MgBePb2P4 in I-4 was studied in LDA, where its cell volume (Z = 2) equals 366.5 Å³.

Bi4SOSe2Cl4 in Cm was studied in r2SCAN+D3(BJ), where its cell volume equals 650.6 Å³ and its number of atoms in the cell equals 24.